First-principles data

Within r²SCANh, Ca2SnC6O6N6 (space group R-3) is found to have a cell volume V (hexagonal axes) of 722.6 Å³ and a number of atoms in the cell of 63.

Within GGA-PBEsol, HfTe (space group P-6m2) is found to have a cell volume V (Z = 1) of 45.36 Å³ and a volume per atom of 22.68 Å³.